Calculated properties

PBE predicts that tetragonal Fe2NiPt (P4/mmm, #123) has a D_calc of 11.93 g/cm³, a formation energy with respect to competing phases of -17 meV per atom, a cohesion energy of 5.20 eV atom⁻¹ and a density of states at the Fermi energy of 0.63 per eV per atom.
r2SCAN gives Cs2LiCu3F12 (R-3m) a D_calc of 4.43 g/cm³, a formation energy with respect to competing phases of -30 meV per atom and a cohesion energy of 3.62 eV atom⁻¹.
r2SCAN predicts that tetragonal TbErH4 (P4/mmm, #123) has a D_calc of 7.99 g/cm³ and a density of states at the Fermi energy of 0.206 per eV per atom.
r2SCAN gives B2 VRu (Pm-3m, #221) a D_calc of 9.38 g/cm³, a cohesion energy of 5.80 eV atom⁻¹ and a density of states at the Fermi energy of 0.97 per eV per atom.
r2SCAN predicts that NaMnGe (P4/nmm) has a D_calc of 3.82 g/cm³, a cohesion energy of 2.91 eV atom⁻¹ and a density of states at the Fermi energy of 0.414 per eV per atom.
r²SCAN+rVV10 predicts that hexagonal Sc5Ru3 (P6_3/mcm, #193) has a D_calc of 5.88 g/cm³, a formation energy with respect to competing phases of 95 meV per atom, a cohesion energy of 5.57 eV atom⁻¹ and a density of states at the Fermi energy of 0.68 per eV per atom.
r2SCAN predicts that rhombohedral Li6Cu8Zn15 (R-3m, #166) has a D_calc of 6.89 g/cm³, a formation energy with respect to competing phases of 7 meV per atom, a cohesion energy of 2.32 eV atom⁻¹ and a density of states at the Fermi energy of 0.24 per eV per atom.
PBE predicts that orthorhombic SmTmO3 (Pnma, #62) has a D_calc of 8.51 g/cm³ and a formation energy with respect to competing phases of 51 meV per atom.
r2SCAN predicts that Cs2SnP2 (Ibam) has a D_calc of 3.93 g/cm³, a formation energy with respect to competing phases of 13 meV per atom and a cohesion energy of 2.79 eV atom⁻¹.
r2SCAN predicts that hexagonal Cs2CdGe (P6_3/mmc, #194) has a D_calc of 3.41 g/cm³, a formation energy with respect to competing phases of 84 meV per atom, a cohesion energy of 1.68 eV atom⁻¹ and a density of states at the Fermi energy of 0.57 per eV per atom.
r2SCAN gives monoclinic ThCN (C2/c, #15) a D_calc of 8.40 g/cm³, a formation energy with respect to competing phases of 30 meV per atom and a cohesion energy of 7.26 eV atom⁻¹.
r2SCAN predicts that monoclinic PdWO4 (C2/c, #15) has a D_calc of 7.30 g/cm³, a formation energy with respect to competing phases of 73 meV per atom and a cohesion energy of 5.57 eV atom⁻¹.
PBE gives orthorhombic BaLaCuSe3 (Cmcm, #63) a D_calc of 5.63 g/cm³, a formation energy with respect to competing phases of -48 meV per atom and a cohesion energy of 4.55 eV atom⁻¹.
r2SCAN gives TlTaSe2 (P-6m2) a D_calc of 9.52 g/cm³, a cohesion energy of 4.53 eV atom⁻¹ and a density of states at the Fermi energy of 0.519 per eV per atom.
PBE predicts that cubic LaZn2 (Fd-3m, #227) has a D_calc of 6.98 g/cm³, a cohesion energy of 2.48 eV atom⁻¹ and a density of states at the Fermi energy of 0.48 per eV per atom.
r2SCAN predicts that monoclinic Pd2AsSe3 (P2_1, #4) has a D_calc of 7.34 g/cm³, a formation energy with respect to competing phases of 25 meV per atom, a cohesion energy of 3.44 eV atom⁻¹ and a density of states at the Fermi energy of 0.47 per eV per atom.
PBE gives cubic HfNbRu2 (Fm-3m, #225) a D_calc of 11.90 g/cm³, a formation energy with respect to competing phases of 22 meV per atom, a cohesion energy of 7.19 eV atom⁻¹ and a density of states at the Fermi energy of 0.92 per eV per atom.
r2SCAN predicts that MgGeN2 (Pmc21) has a D_calc of 4.44 g/cm³ and a cohesion energy of 4.49 eV atom⁻¹. Measurements on MgGeN2 (Pna21) find a density of 4.41 g/cm³ (X-ray density, X-ray powder diffraction).
PBE gives rhombohedral Y2Cu2CdTe5 (R3m, #160) a D_calc of 5.84 g/cm³, a formation energy with respect to competing phases of 36 meV per atom and a cohesion energy of 3.62 eV atom⁻¹.
r2SCAN gives BaSr2Ca (F-43m) a D_calc of 2.68 g/cm³ and a cohesion energy of 1.90 eV atom⁻¹.
r²SCAN+rVV10 predicts that cubic ZrNH (F-43m, #216) has a D_calc of 5.65 g/cm³ and a cohesion energy of 5.71 eV atom⁻¹.
PBE gives rhombohedral Li7Sn (R-3m, #166) a D_calc of 1.86 g/cm³, a cohesion energy of 2.02 eV atom⁻¹ and a density of states at the Fermi energy of 0.27 per eV per atom.
r²SCAN+D4 predicts that monoclinic CuTeSeCl (P2_1/c, #14) has a D_calc of 4.95 g/cm³ and a formation energy with respect to competing phases of 12 meV per atom.
r2SCAN gives α-LiSiON a D_calc of 2.76 g/cm³, a formation energy with respect to competing phases of -15 meV per atom and a cohesion energy of 5.51 eV atom⁻¹.